Calculated properties

Ga2Al (space group P4/mmm) / r²SCAN / shear modulus μ: 7.9 GPa / E-modulus: 22.7 GPa / Poisson ratio: 0.44 / density: 5.18 g/cm^3 / hydrostatic bulk modulus: 54.1 GPa / universal anisotropy index A^U: 1.2
SrAg8Zn4 (space group I4/mmm) / r²SCAN / 400–700 nm absorption cross section per volume of a sphere in water in the small-particle limit: 19 μm²/μm³ / 700–1350 nm absorption cross section per volume of a sphere in water in the small-particle limit: 2.4 μm²/μm³